Computed values

Formula & Space group & Case & Functional & Remark & Result \\
\hline
Cr$_{2}$GaN(10$\bar{1}$1) surface & P6$_{3}$/mmc, no. 194 & terminated by Cr over N and, on the other side, terminated by Ga over Cr and N & r²SCAN & - & mean specific surface energy 1.55 J m⁻²; mean direction-averaged surface stress (tensile positive) 1.3 N/m \\
BaAg2CuF6 & P21/c & - & r²SCAN+U & - & energy above the convex hull 79 meV per atom; volumetric mass density 5.67 g/cm^3 \\
galena (PbS) & Fm-3m & Pb vacancy, in the growth that favours it most & r²SCAN+rVV10 with HSE06 band edges & - & formation energy E$_{f}$ of the defect with charge 0 for a Fermi level at the top of the valence band 0.76 eV; formation energy E$_{f}$ of the defect with charge -1 for a Fermi level at the top of the valence band 0.77 eV; formation energy E$_{f}$ of the defect with charge -2 for a Fermi level at the top of the valence band 0.77 eV \\
Pb(OH)I & Pnma, no. 62 & electron carriers & HSE06 + SOC & - & max. power factor/τ (T = 300 K) 17 ×10¹⁰ W/(m K² s); max. power factor/τ (T = 600 K) 33 ×10¹⁰ W/(m K² s); max. power factor/τ (T = 900 K) 39 ×10¹⁰ W/(m K² s) \\
Cs$_{3}$RbTl$_{2}$H$_{6}$ & P$\bar{3}$m1, no. 164 & - & r²SCAN+rVV10 & - & conduction-band density-of-states effective mass 0.60 m_e; 300 K effective density of conduction-band states N$_{C}$ 1.2e+19 cm⁻³; energy offset of the second conduction band from the first 1.13 eV; hole effective mass 0.54 m_e; hole density-of-states effective mass 0.57 m_e; N$_{V}$ (300 K) 1.1e+19 cm⁻³ \\
LiV$_{4}$S$_{8}$ & C2/m, no. 12 & - & r²SCAN & - & heat of formation -1.15 eV per atom \\
La$_{2}$Ni$_{5}$Si$_{4}$ & Fmmm, no. 69 & - & r²SCAN & - & number of electrons in occupied 5d states per La atom 2.3; centre of gravity of the occupied La 5d states with respect to the Fermi energy -2.69 eV; number of electrons in occupied 4f states per La atom 0.2; centre of gravity of the occupied La 4f states with respect to the Fermi energy -2.06 eV; number of electrons in occupied 3d states per Ni atom 8.9; centre of gravity of the occupied Ni 3d states with respect to the Fermi energy -2.33 eV \\
RbKCa$_{2}$Sb$_{2}$ & P4mm, no. 99 & - & rSCAN & - & conduction-band effective mass 0.68 m_e \\
C$_{6}$H$_{5}$N$_{3}$ & P2$_{1}$/m, no. 11 & - & r²SCAN+rVV10 & - & modulus of rigidity 5.4 GPa; Young's modulus (Y) 14.6 GPa; Poisson's coefficient ν 0.34; volumetric mass density 1.46 g/cm^3; bulk modulus (K) 12.9 GPa; elastic anisotropy index Aᵁ 5.6 \\
Co3TeO8 & R-3m & - & r²SCAN+U+rVV10 & - & Co 3d contribution to N(E$_{F}$) in states per eV per Co atom 0.072; Te 5s contribution to N(E$_{F}$) in states per eV per Te atom 0.00; Te 5p contribution to N(E$_{F}$) in states per eV per Te atom 0.00; O 2p contribution to N(E$_{F}$) in states per eV per O atom 0.030 \\
MnFe$_{2}$Al$_{4}$ & R$\bar{3}$m, no. 166 & - & PET-OMat-S (machine-learned potential) & - & cell volume per atom 13.6 Å^3/atom \\
AuBSe$_{2}$ & I$\bar{4}$2d, no. 122 & - & HSE06 & - & computed minimum direct energy gap 1.659 eV \\
Sc$_{3}$ZnN & Cmmm, no. 65 & - & r²SCAN & - & R at λ = 450 nm 47 %; R at λ = 550 nm 47 %; R at λ = 633 nm 45 %; R at λ = 650 nm 44 % \\
Sr$_{2}$Cu$_{2}$SSeF$_{2}$ & P4mm, no. 99 & - & PBEsol & - & heat of formation -2.09 eV per atom \\
Tl$_{3}$U$_{2}$PuSe$_{6}$ & C2/m, no. 12 & - & r²SCAN+rVV10 & - & net magnetization 0.92 μB per atom \\
FeRuIr$_{6}$ & P4/mmm, no. 123 & - & r²SCAN & - & heat of formation -0.08 eV per atom \\
IrWO$_{5}$ & Amm2, no. 38 & - & MACE-MPA-0 (machine-learned potential) & - & cell volume per atom 13.7 Å^3/atom \\
ordered Ba$_{0.75}$Sr$_{0.25}$B$_{6}$ & P4/mmm, no. 123 & - & r²SCAN & - & σ$_{abs}$/V for a small spherical nanoparticle in water at λ = 400–700 nm 5.0 μm²/μm³; σ$_{abs}$/V for a small spherical nanoparticle in water at λ = 700–1350 nm 0.10 μm²/μm³ \\
Y$_{6}$ScAlN$_{8}$ & R$\bar{3}$m, no. 166 & - & r²SCAN & - & lattice parameter a 3.371 Å; cell length c 65.60 Å \\
Hf4BC2 & Cmcm & - & r²SCAN & - & intraband plasma frequency 2.99 eV; v$_{F}$,rms 3.36 ×10⁵ m/s; λ × ρ$_{0}$ 19.5 ×10⁻¹⁶ Ω m²; ħω_p,min 2.32 eV; maximum plasma frequency 3.65 eV; ρ$_{0λ}$ along the best axis 13.5 ×10⁻¹⁶ Ω m² \\
Li$_{8}$N$_{2}$Se & I4$_{1}$md, no. 109 & Se-site vacancy (V$_{\mathrm{Se}}$) & HSE06 & further charges may be stable & (2+/+) level relative to the valence band maximum 0.93 eV; (2+/+) level's depth below the conduction band minimum 2.08 eV; (+/0) level relative to the valence band maximum 1.53 eV; (+/0) level's depth below the conduction band minimum 1.47 eV \\
Ti$_{8}$Al$_{2}$C$_{3}$N$_{3}$ & P$\bar{3}$m1, no. 164 & - & r²SCAN & - & DOS at E$_{F}$ 0.38 per eV per atom \\
scheelite-type YVO4 & I41/a & (001) surface, ending in 2 O over YV & r²SCAN & - & isotropic surface stress f (tensile positive) 1.8 N/m \\
La12Fe6Ge & Im-3 & - & r²SCAN & - & mean atoms-in-molecules (AIM) charge on La 0.77 e; mean atoms-in-molecules (AIM) charge on Fe -1.21 e; mean atoms-in-molecules (AIM) charge on Ge -1.93 e \\
CuAl & P6/mmm, no. 191 & - & r²SCAN & - & bulk modulus B$_{0}$ 116 GPa \\
V2Cr3 & I4/mmm & neutral Cr vacancy (14-fold site), 25-atom cell & r²SCAN & - & average displacement of first-nearest-neighbor atoms away from the defect site -0.018 Å; maximum host-atom displacement 0.062 Å \\
Ta2Cr3Al & R-3m & - & r²SCAN & - & σ$_{abs}$/V for a small spherical nanoparticle in water at λ = 400–700 nm 11 μm²/μm³; σ$_{abs}$/V for a small spherical nanoparticle in water at λ = 700–1350 nm 3.6 μm²/μm³ \\
a-Si26.1Al5.6Y3.1O65.2 & - & - & HSE06 & a learned potential made the glass & computed E$_{gap}$ (incl. tail states) 5.873 eV \\
Zr$_{3}$Ge$_{4}$ & Cmcm, no. 63 & - & PBEsol & - & cell volume per atom 18.3 Å^3/atom \\
Rb3Np(PO4)2 & P-3m1 & - & r²SCAN+U & - & energy above the convex hull 3 meV per atom; volumetric mass density 4.72 g/cm^3 \\
K$_{2}$NaNpBr$_{6}$ & P2$_{1}$/c, no. 14 & - & r²SCAN+U & - & net magnetization 0.40 μB per atom \\
Sc$_{4}$SbAsSe$_{2}$ & P2/m, no. 10 & - & r²SCAN & - & DOS at E$_{F}$ 0.46 per eV per atom \\